Computed values

crystal	space group	functional	band gap pressure coefficient [meV/GPa]	calculated slope of E_g versus the natural logarithm of volume [eV]	calculated hydrostatic deformation potential of the lowest direct gap (dE/d ln V) [eV]	bulk modulus [GPa]
YAlS3	R-3	r²SCAN	-7.5	0.65	-0.35	87.4